## CsAgPuCl6 (No. 163)
r2SCAN+U results
magnetic moment: 4.00 μB per formula unit

## CoPt3 (P4/nmm)
MS0 results
remark: another spin order may be lower
magnetic moment: 2.47 μB per formula unit

## Ca2FeWO6 (No. 225)
DFT-PBEsol results
remark: another spin order may be lower
magnetic moment: 4.0 μB per formula unit

## Rb2SrPu3O12 (No. 2)
DFT-r2SCAN results
magnetic moment: 2.00 μB per formula unit

## Mn2PtPdNi4 (No. 47)
DFT-PBE results
remark: another spin order may be lower
magnetic moment: 9.23 μB per formula unit

## Ni2RhAu2Zn3Ga (No. 107)
DFT-r2SCAN results
magnetic moment: 0.00 μB per formula unit

## PtO(SeO4) (C2/c)
r2SCAN+rVV10 results
magnetic moment: 0.00 μB per formula unit

## Ca2Mn2AsF5 (I4mm)
r2SCAN+U results
magnetic moment: 0.00 μB per formula unit

## NaMnCdGe2 (No. 11)
DFT-r2SCAN results
magnetic moment: 0.00 μB per formula unit

## Sr3Mn2O8 (No. 166)
DFT-r2SCAN results
magnetic moment: 0.00 μB per formula unit

## half-Heusler TiNiSb
r2SCAN+rVV10 results
magnetic moment: 0.00 μB per formula unit

## RbAlTi3O8 (No. 8)
DFT-r2SCAN results
magnetic moment: 0.00 μB per formula unit

## CrRuPt4 (No. 38)
DFT-r2SCAN results
remark: doubtful; another spin order may be lower
magnetic moment: 0.62 μB per formula unit

## Hf5CSb3 (No. 193)
r2SCAN+rVV10 results
magnetic moment: 0.00 μB per formula unit

## Sc5Te8 (No. 12)
DFT-r2SCAN results
magnetic moment: 0.00 μB per formula unit

## TaVO5 (No. 85)
DFT-r2SCAN results
magnetic moment: 0.00 μB per formula unit

## TiPd2Cd (Fm-3m)
DFT-r2SCAN results
magnetic moment: 0.00 μB per formula unit

## Sr2Ru7O18 (No. 2)
DFT-r2SCAN results
magnetic moment: 0.00 μB per formula unit

## Mn2ScNbO6 (R3)
r2SCAN+U results
magnetic moment: 0.00 μB per formula unit

## Ba2PbTiO6 (R-3m)
DFT-r2SCAN results
magnetic moment: 0.00 μB per formula unit

## Dy2Fe2Te (No. 194)
DFT-r2SCAN results
remark: 4f moments left out
magnetic moment: 0.00 μB per formula unit

## ZrNiAs (No. 62)
DFT-r2SCAN results
magnetic moment: 0.00 μB per formula unit

## RhSiTe (No. 164)
r2SCAN+rVV10 results
magnetic moment: 0.00 μB per formula unit

## FeCo3Pt4 (No. 51)
DFT-r2SCAN results
magnetic moment: 10.98 μB per formula unit